First-principles data

When InGa7As8 (F-43m) is calculated with r²SCAN, the net magnetic moment is 0.00 μB/formula unit.
We ran r²SCAN on 3R-CaGe$_2$ and found that its net magnetic moment is 0.00 μB/formula unit.
When Ba$_3$Sc$_2$F$_{12}$ (P4/mbm) is calculated with r²SCAN, the net magnetic moment is 0.00 μB/formula unit.
When Sc$_4$SiS$_2$ (Cmcm) is calculated with r²SCAN+rVV10, the net magnetic moment is 0.00 μB/formula unit.